Calculated properties

At the r2SCAN level, the (01-15) surface of Cu3Mn3Te8 (space group R-3m) shows a surface energy of 0.3 J/m2.